Simulation summary

* La2MgAlO6 (R-3, no. 148): r2SCAN meta-GGA O local moment 0.16 μB
* Sc12PdIn3 (P4/mmm, no. 123): r2SCAN meta-GGA principal EFG component Vzz at the Pd site 6.74 ×10²¹ V/m², EFG asymmetry parameter η at the Pd site 0.00, Pd quadrupolar coupling magnitude 108 MHz, highest Pd NQR frequency 32.3 MHz
* BTaO4 (F-43m, no. 216): HSE06 hybrid DFT lowest zone-center optical phonon frequency (negative if imaginary) 40.36 cm^-1
* Ba0.5Pb0.5TiO3/BaTiO3 on Ca0.5Pb0.5HfO3(001): a dielectric-dependent hybrid + SOC barrier height for holes going from Ba0.5Pb0.5TiO3 to BaTiO3 0.477 eV, computed band gap Eg of Ba0.5Pb0.5TiO3 2.643 eV, computed band gap Eg of BaTiO3 3.107 eV
* NbMnPt4Al2 (P4/mmm, no. 123), lattice fixed to that of CrMnPt4Al2: r2SCAN meta-GGA magnetic moment per atom 0.00 μB/atom
* TiTaW2 (Fm-3m, no. 225): r2SCAN meta-GGA magnetic moment per atom 0.00 μB/atom
* Si10B52C38 glass (ρ = 2.845 g/cm³): r2SCAN with HSE06's shift (remark: a learned potential made the glass; this method failed a lab check: refractive index) index of refraction (n) for 633 nm light 3.274
* CaLa2Co9 (R-3m, no. 166): r2SCAN meta-GGA computed energy band gap 0.00 eV
* Nb2MoRu5B2 (P4/mbm, no. 127): r2SCAN meta-GGA R at λ = 450 nm 61 %, R at λ = 550 nm 59 %, R at λ = 633 nm 57 %, R at λ = 650 nm 57 %
* MgZr4SnC2 (P-6m2, no. 187): r2SCAN meta-GGA principal EFG component Vzz at the Mg site -2.36 ×10²¹ V/m², EFG asymmetry parameter η at the Mg site 0.00, Mg quadrupolar coupling magnitude 11.3 MHz, highest Mg NQR frequency 3.40 MHz, principal EFG component Vzz at the Sn site -32.5 ×10²¹ V/m², EFG asymmetry parameter η at the Sn site 0.00
* C7H8O2S2 (P21/c, no. 14): r2SCAN+rVV10 minimum C–H interatomic distance 1.09 Å, minimum O–S interatomic distance 1.45 Å, minimum C–S interatomic distance 1.83 Å
* NbSi2C3 (I-4m2): GGA-PBEsol elastic stiffness coefficient c33 318.9 GPa, elastic stiffness coefficient c44 79.17 GPa, direction-averaged Drude plasma frequency 3.326 eV, in-plane Drude plasma frequency 3.753 eV, ħω_p,c 2.241 eV, ρ0λ averaged over transport directions 15.19 10⁻¹⁶ Ω m²
* B2PAs (I-42d), (110) surface, 11.5 Å film: r2SCAN meta-GGA surface electron affinity χ 5.09 eV
* Si0.88Zr0.12O0.412N1.059 glass: r2SCAN+rVV10 (remark: a learned potential made the glass; this method failed its lab check; its conductivities tend to be low) κ at room temperature in the Allen-Feldman model 1.10 W m-1 K-1, heat diffusivity at room temperature 0.536 mm²/s
* Sr2IrPd3Ga4 (P-4m2, no. 115): r2SCAN meta-GGA principal EFG component Vzz at the Sr site -1.20 ×10²¹ V/m², EFG asymmetry parameter η at the Sr site 0.18, Sr quadrupolar coupling magnitude 8.86 MHz, highest Sr NQR frequency 1.47 MHz
* ZrTiVN3 (P312, no. 149): GGA-PBEsol computed energy band gap 0.00 eV
* AgInZrS4 (Imma, no. 74): r2SCAN meta-GGA distance to the convex hull 17 meV/atom, E_coh 4.33 eV per atom, density 4.62 g/cm³
* SrRuO4 (I41/a, no. 88): r2SCAN meta-GGA Weiss temperature -52 K
* C10H7N3S2 (P21/m): r2SCAN+rVV10 distance to the convex hull 294 meV/atom, E_coh 5.06 eV per atom, density 1.56 g/cm³
* Na4P3 (Cmcm, no. 63): r2SCAN meta-GGA average on-site force constant of Na 34 N/m, average on-site force constant of P 120 N/m
* ZnSO4·H2O (C2/c), at 300 K: r2SCAN meta-GGA CV/V 2.41 MJ/(m³ K)
* Zn2MoO4(SeO3) (P21, no. 4): r2SCAN meta-GGA principal EFG component Vzz at the Mo site 3.86 ×10²¹ V/m², EFG asymmetry parameter η at the Mo site 0.89, Mo quadrupolar coupling magnitude 2.05 MHz, highest Mo NQR frequency 0.552 MHz, principal EFG component Vzz at the Se site -35.5 ×10²¹ V/m², EFG asymmetry parameter η at the Se site 0.05
* LaPd4Hg (F-43m, no. 216): LDA (VWN) density of electronic states g(E) within roughly 0.4 eV on either side of the Fermi level 0.430 states/eV per atom
* ordered FeAs0.5P1.5(0 0 1) (Pm, no. 6), spin polarization neglected: r2SCAN+rVV10 E_surf 1.85 J/m2